Crystal  Symmetry  Theory  Volume [Å³ per atom]
Rh₂SrB₂N  I4/mmm  DFT-PBEsol  12.3